DFT results

ReNiIr (#11) / r2SCAN / magnetic moment per formula unit 0.00 μB
FeNi$_{2}$Pt (#47) / r2SCAN+rVV10 (remark: another spin order may be lower) / magnetic moment per formula unit 4.95 μB
CoFePdNi (#10) / PBEsol+SOC (remark: another spin order may be lower) / magnetic moment per formula unit 5.54 μB
Mg$_{2}$CdAs$_{2}$ (#156) / HSE06 / magnetic moment per formula unit 0.00 μB
Mn$_{3}$Mo (#71) / r2SCAN (remark: doubtful; another spin order may be lower) / magnetic moment per formula unit 8.21 μB
Hf$_{6}$TaIn$_{3}$C$_{6}$Bi$_{2}$ (#164) / r2SCAN+rVV10 / magnetic moment per formula unit 0.00 μB
Mn$_{2}$SnF$_{6}$ (#162) / HSE06 (remark: other calculations of this phase find no net moment) / magnetic moment per formula unit 10.00 μB
BaSr$_{2}$RuO$_{5}$ (#71) / r2SCAN / magnetic moment per formula unit 0.00 μB